DFT results

| Compound | Method | Adhesion energy [meV Å⁻²] | Interface spacing [Å] | Interlayer dipole step [eV] |
|---|---|---|---|---|
| HfS2 on Cu2WS4 | r2SCAN+rVV10 | 12.42 | 3.253 | 0.045 |